Computed values

DFT-PBE gives V2Co2SnSi (P-4m2) a calculated band gap of 0.52 eV.

DFT (r2SCAN) gives cobalt(II) selenide (R3m) a calculated band gap of 0.00 eV.